Computed values

r2SCAN+U gives tetragonal Sr3CaMn2FeO10 (space group I4mm) an electrons per atom (filled shells, Mn 3d) of 4.8, a band centre from the Fermi level (filled shells, Mn 3d) of -4.36 eV, an electrons per atom (filled shells, Fe 3d) of 5.6, a band centre from the Fermi level (filled shells, Fe 3d) of -5.95 eV, an electrons per atom (filled shells, O 2p) of 5.1 and a band centre from the Fermi level (filled shells, O 2p) of -2.56 eV.
r²SCAN predicts that SrCuGa2Si (space group Imm2) has a unscreened plasma energy of free electrons of 4.60 eV, a least unscreened plasma energy over polarisations of 3.28 eV, a lowest plasmon of 13.66 eV, a sunlight absorbed by an opaque piece of 45 %, a daylight through a 10 nm film of 21 % and a width of hyperbolic range of 0.07 eV.
vdW-DF2 predicts that tetragonal thulium nickel borocarbide (TmNi2B2C) (space group I4/mmm) has a longitudinal speed of sound of 5.63 km/s, a transverse speed of sound of 2.87 km/s and a Debye temperature of 423 K. Experiment gives TmNi2B2C (phase not stated) a Debye temperature of 320 K (1.5 to 400 K, calorimetric, specific heat).
r2SCAN with spin–orbit coupling gives electrons in the conduction band of rhombohedral potassium metaborate (KBO2) (space group R-3c) a Seebeck coefficient at 300 K (doping 1e+18 per cm³) of -426 μV/K, a Seebeck coefficient at 300 K (doping 1e+19 per cm³) of -233 μV/K and a Seebeck coefficient at 300 K (doping 1e+20 per cm³) of -80 μV/K.